compound & space group & theory & unit cell volume [Å³] & number of atoms in the cell \\
\hline
SrSeO$_3$ & Pnma & DFT-PBE & 346.2 & 20 \\